DFT results

compound & space group & functional & cell volume per atom [Å3/atom] \\
\hline
H4SnNI3 & R3 & PBEsol+D3(BJ) & 23.9 \\
monoclinic Tl$_{3}$InP$_{2}$Sb$_{2}$ & C2, no. 5 & PET-OMAD-S (machine-learned potential) & 31.1 \\